Calculated properties

According to DFT (PBEsol), Ag2B2SSe3 (C2) has a conventional cell volume of 283.7 Å³ and a number of formula units Z of 2. At the DFT (PBEsol) level, B1 Fe1 Ni1 (Fmmm) shows a conventional cell volume of 205.9 Å³ and a number of formula units Z of 8. At the vdW-DF3-opt2 level, Ba2 Cu1 Rh1 (P63/mmc) shows a conventional cell volume (Z = 2) of 270.9 Å³. At the mBEEF level, Ru3 V1 (Imm2) shows a conventional cell volume of 105.8 Å³ and a number of atoms in the cell of 8. At the DFT (r2SCAN) level, As1 Au3 S3 (R3m) shows a conventional cell volume (hexagonal axes, Z = 3) of 462.2 Å³. At the DFT (r2SCAN) level, Ga3 La1 O7 Sr1 (Cmm2) shows a conventional cell volume (Z = 4) of 691.7 Å³. At the DFT (r2SCAN) level, Mg5 Rh6 Sb1 (Immm) shows a conventional cell volume of 359.3 Å³ and a number of atoms in the cell of 24. According to DFT (r2SCAN), B2 Pr1 Pt6 (P6/mmm) has a conventional cell volume (9 atoms) of 149.0 Å³. According to r2SCAN+rVV10, Sr1 Zn1 (P63/mmc) has a conventional cell volume (8 atoms) of 271.8 Å³. According to DFT (r2SCAN), lithium thioindate (Pmc21) has a conventional cell volume (8 atoms) of 182.6 Å³. According to DFT (r2SCAN), Ca1 Hf2 Ir2 Os1 (P-3m1) has a conventional cell volume of 106.1 Å³ and a number of formula units Z of 1. At the DFT (r2SCAN) level, Ni6As5Te3 (P-3m1) shows a conventional cell volume of 506.0 Å³ and a number of formula units Z of 2. At the DFT (r2SCAN) level, W4Mo3 (I4/mmm) shows a conventional cell volume of 221.3 Å³ and a number of formula units Z of 2. According to DFT (r2SCAN), Ga3 Y1 (P63/mmc) has a conventional cell volume of 153.4 Å³ and a number of atoms in the cell of 8. At the DFT (r2SCAN) level, Cd1 Li2 S4 Sn1 (I-42m) shows a conventional cell volume (16 atoms) of 362.9 Å³. At the vdW-DF3-opt1 level, Au1 Ru1 Zn2 (P4/mmm) shows a conventional cell volume (Z = 1) of 56.69 Å³ and a volume per atom of 14.17 Å³. According to DFT-LDA, iodine (I4/mmm) has a conventional cell volume (2 atoms) of 71.50 Å³ and a volume per atom of 35.75 Å³. At the HSEsol level, LaAgTiO4 (P4/nmm) shows a conventional cell volume (14 atoms) of 181.2 Å³. At the DFT (r2SCAN) level, Li2Mg3Sn2 (Ibam) shows a conventional cell volume of 625.5 Å³ and a number of atoms in the cell of 28. At the DFT (r2SCAN) level, Ba7In13 (P-3m1) shows a conventional cell volume (20 atoms) of 647.0 Å³. According to PBE0, parascandolaite (potassium magnesium fluoride) has a conventional cell volume (Z = 1) of 64.20 Å³. At the rVV10 level, 2H-tantalum disulfide shows a conventional cell volume of 121.1 Å³ and a number of atoms in the cell of 6. At the optB86b-vdW level, hexagonal Sc3In (P63/mmc) shows a conventional cell volume of 180.6 Å³, a number of atoms in the cell of 8 and a volume per atom of 22.58 Å³. At the DFT (PBE) level, magnesium thioaluminate (Fd-3m) shows a conventional cell volume (Z = 8) of 1080 Å³ and a volume per atom of 19.29 Å³. At the r2SCAN+rVV10 level, NaCd2InTe4 (I-4) shows a conventional cell volume of 575.2 Å³ and a number of formula units Z of 2. At the DFT (PBEsol) level, Bi1 O6 Sb1 W1 (Cm) shows a conventional cell volume of 486.6 Å³, a number of formula units Z of 4 and a volume per atom of 13.52 Å³. According to PET-MAD-S 1.6 (machine-learned potential), ordered Mg0.5Cd0.25Zn0.25Se (Amm2) has a conventional cell volume (16 atoms) of 415.5 Å³ and a volume per atom of 25.97 Å³. According to rev-vdW-DF2, Hf3 S3 Se2 Te1 (P3m1) has a conventional cell volume of 216.7 Å³ and a number of atoms in the cell of 9. At the PET-MAD-S 1.6 (machine-learned potential) level, ordered Hf0.5Zr0.5Pd2In (P-6m2) shows a conventional cell volume of 146.7 Å³, a number of atoms in the cell of 8 and a volume per atom of 18.33 Å³. At the DFT (r2SCAN) level, Na2RuO3 (C2/m) shows a conventional cell volume (24 atoms) of 266.4 Å³ and a volume per atom of 11.10 Å³. According to DFT (r2SCAN), Cd3 Mg1 S2 Se2 (R3m) has a conventional cell volume (hexagonal axes) of 504.6 Å³ and a number of formula units Z of 3. At the r2SCAN-L level, chalcopyrite CdGeAs2 (I-42d) shows a conventional cell volume of 411.7 Å³ and a number of atoms in the cell of 16.